Calculated properties

monoclinic HfSnCl₂F₄ in Cm | optB86b-vdW | volume per atom 19.4 Å3/atom
orthorhombic LaYS₃ in Cmcm | DFT-PBEsol | lowest zone-centre optic mode frequency (negative when imaginary) 68.81 1/cm
NbRuSb half-Heusler, antimony vacancy defect (Vac_Sb) | DD-RSH-CAM (remark: further charges may be stable) | (+/0) defect level above the top of the valence band 0.55 eV | (+/0) defect level below the bottom of the conduction band 0.28 eV | (0/-) defect level above the top of the valence band 0.66 eV | (0/-) defect level below the bottom of the conduction band 0.16 eV
perovskite YGaO₃ | DFT (r2SCAN) | G-modulus 94.3 GPa | Young's modulus of elasticity 244 GPa | ν 0.30 | density ρ 6.25 g/cm^3 | bulk modulus (K) 200 GPa | universal anisotropy index A^U 0.18
monoclinic Cs₂RbYBr₆ in P2₁/c | r2SCAN+rVV10 | electron effective mass 3.50 m_e
Na4CaSi2Se6 in C2 | DFT (r2SCAN) | average net Bader charge per Na atom 0.86 e | average net Bader charge per Ca atom 1.51 e | average net Bader charge per Si atom 1.67 e | average net Bader charge per Se atom -1.38 e
trigonal Sc₂C in P3̄m1, magnesium interstitial (Mgᵢ) | DFT (r2SCAN) | binding energy of an extra magnesium atom to the host lattice -1.78 eV | insertion voltage for a single Mg atom -0.89 V | lattice volume expansion due to a single magnesium interstitial 20.3 Å3 | change in total magnetic moment of the cell on adding one Mg atom 0.00 Bohr magnetons
rhombohedral Li₃ScIn₄ in R3̄m | DFT (r2SCAN) | formation enthalpy -0.39 eV atom⁻¹
hexagonal Al₅C₃N in P6₃mc, +1% isotropic strain within the (0001) plane | DFT-PBEsol | elastic strain energy 2.979 meV/atom | ⟨σ∥⟩ (tension positive) 4.133 GPa
orthorhombic ordered GeSe₀.₅S₀.₅ in Pmc2₁ | DFT (r2SCAN) | conduction band edge slope dE_c/dT at room temperature with fixed lattice parameters -0.15 meV/K | CBM ZPR (fixed lattice) -30 meV | CBM renormalization at room temperature without thermal expansion -62 meV
tetragonal RhPd₈ in I4/mmm, +2.25% isotropic strain within the (001) plane | GFN1-xTB (tight binding) | volume per atom 15.8 Å3/atom
La4IrPd in P21/m | DFT (r2SCAN) | computed electronic band gap Eg with SOC included 0.00 eV
monoclinic NiCoAs₂S₂ in P2₁ | hybrid DFT (HSE06) | computed Eg 0.00 eV
moncheite (PtTe₂) | r2SCAN+rVV10 | Pt-5d N(EF) per eV per Pt atom 0.35 | Te-5s N(EF) per eV per Te atom 0.039 | Te-5p N(EF) per eV per Te atom 0.36
C16H14CoN2O5 in P-1 | r2SCAN+rVV10 | average net Bader charge per N atom -1.33 e | average net Bader charge per H atom 0.16 e | average net Bader charge per Co atom 1.40 e | average net Bader charge per C atom 0.33 e | average net Bader charge per O atom -1.27 e
orthorhombic BaTaCu₂As₃ in Pnma | DFT (r2SCAN) | formation enthalpy -0.60 eV atom⁻¹
RbScTe2 in R-3m | DD-PBE0 | computed minimum vertical band gap 2.104 eV
orthorhombic In₂VO₅ in Cmcm | r2SCAN+U | magnitude of e²qQ/h at the V site 15.4 MHz | highest V NQR frequency 3.29 MHz
rhombohedral V₃Mn₃Si₂ in R32 | DFT (r2SCAN) | Young's modulus of elasticity 251 GPa
orthorhombic CaGa₂Te₄ in Cccm | r2SCAN+rVV10 | dE_g/dP -77.5 meV/GPa | computed change in band gap per unit volumetric strain 2.37 eV | computed slope of the minimum direct gap vs. ln(V/V0) 1.21 eV | bulk modulus (K) 30.6 GPa
hexagonal Ca₂Pd₃Sb(101̄0) slab in P6₃/mmc, thickness t = 4.8 Å | DFT (LDA) | density of states within about 0.2 eV of the Fermi energy 0.614 states/eV per atom
glassy SnO₂–HfO₂–In₂O₃ (71.7 mol% SnO₂, 19.6 mol% HfO₂, 8.7 mol% In₂O₃) | r2SCAN+rVV10 (remark: a learned potential made the glass) | average Born effective charge of Hf 4.85 e | average Born effective charge of In 3.38 e | average Born effective charge of O -2.17 e | average Born effective charge of Sn 4.16 e
Mo₀.₃₇₅Al₀.₆₂₅P in F4̄3m, randomly mixed alloy | DFT (r2SCAN) (remark: The cell didn't keep the structure that is given, since its atoms lie 0.36 Å (rms) from their sites, so its values are those of a distorted form) | mixing enthalpy 62.5 meV/atom | mixing enthalpy interaction parameter 0.533 eV per shared site | density ρ 3.49 g/cm^3 | volume in excess of the Vegard's law prediction -2.2 %
Na3LiTh2Se6 in C2/m | hybrid DFT (HSE06) | computed Eg 3.11 eV
trigonal Y₃Ga₅ZrO₁₄ in P321 | DFT (r2SCAN) | mean optical dielectric constant 3.80
cubic Fe₂IrGa in F4̄3m | DFT (r2SCAN) | G-modulus 49 GPa
monoclinic BaGaAlO₄ in C2 | DFT (r2SCAN) | G-modulus 38.8 GPa | Young's modulus of elasticity 99.8 GPa | ν 0.29 | density ρ 4.60 g/cm^3 | bulk modulus (K) 77.6 GPa | universal anisotropy index A^U 0.44
trigonal TlSrCrCl₆ in P3̄1c | r2SCAN+U+rVV10 | magnitude of the Cr spin magnetic moment with spin-orbit coupling 2.76 Bohr magnetons
3R-MoS₂ in R3m, carriers: holes | PBEsol, with the gap widened to HSE06's | ε∞ (scissor-corrected to the HSE06 gap) 11.7 | static relative permittivity εr with the bandgap opened to match HSE06 11.9
a-Ni₅₇W₄₃ | DFT (r2SCAN) (remark: a learned potential made the glass; some cells are partly ordered) | density ρ 14.5 g/cm^3
monoclinic BiAsO₄ in P2₁/c | hybrid DFT (HSE06) | computed minimum vertical gap between the valence and conduction bands 4.95 eV | computed electronic band gap Eg with SOC included 4.31 eV
tetragonal Y₃Mg₂Zn in P4/mmm | DFT (r2SCAN) | density ρ 4.06 g/cm^3